formula & symmetry & theory & result \\
\hline
tetragonal W$_{3}$Ti & P4/mmm & DFT (r2SCAN) & energy above hull 59 meV/atom; cohesive energy 7.17 eV/atom; states at Fermi level 0.85 per eV per atom; unenhanced Sommerfeld coefficient 8.00 mJ/(mol K²); density 15.77 g/cm³; formation energy with spin-orbit coupling -0.011 eV/atom \\
hexagonal InRhSm & P-62m & DFT (r2SCAN) & energy above hull 6 meV/atom; states at Fermi level 0.65 per eV per atom; unenhanced Sommerfeld coefficient 4.62 mJ/(mol K²); density 9.35 g/cm³ \\